La3TiP5 (P63/mcm)
functional: DFT (r2SCAN)
energy above hull: 89 meV/atom
cohesive energy: 5.15 eV/atom
states at Fermi level: 0.24 per eV per atom
unenhanced Sommerfeld coefficient: 5.13 mJ/(mol K²)
density: 5.31 g/cm³

monoclinic MnSbSe2 (P2_1/m)
functional: r2SCAN+rVV10
energy above hull: 87 meV/atom
cohesive energy: 3.42 eV/atom
states at Fermi level: 0.31 per eV per atom
unenhanced Sommerfeld coefficient: 2.92 mJ/(mol K²)
density: 5.60 g/cm³
formation energy with spin-orbit coupling: -0.498 eV/atom